Simulation summary

With DFT-HSE06, we obtain for YPaC2 in R-3m, #166 a calculated band gap of 0.00 eV.
With DFT-r2SCAN, we obtain for Pr2NiGa12 in P4/nbm, #125 an elastic constant (C11) of 135 GPa, an elastic constant (C12) of 40.8 GPa, an elastic constant (C13) of 48.4 GPa, an elastic constant (C33) of 174 GPa, an elastic constant (C44) of 58.7 GPa and an elastic constant (C66) of 46.3 GPa.
With DFT-HSE06, we obtain for BiTiTeO6 in P-31c, #163 a sizes of the largest moments within atomic spheres (Ti) of 0.14 μB and a sizes of the largest moments within atomic spheres (Te) of 0.12 μB.
Calculations on YTa3O9 in P21/m, #11 with Boltzmann equation in r²SCAN yield a share of the lattice thermal conductivity that is tunnelling between modes at 300 K by the Boltzmann equation in r2SCAN of 10.27 %, a ratio of the best direction's lattice thermal conductivity to the worst's at 300 K by the Boltzmann equation in r2SCAN of 1.88, a lattice thermal conductivity in r2SCAN at 300 K in the worst direction of 4.37 W/(m K), a mean width of the phonons, as a share of their frequency, at 300 K by the Boltzmann equation in r2SCAN of 2.30 % and a mean lattice thermal conductivity at 300 K by the Boltzmann equation in r2SCAN of 5.80 W/(m K).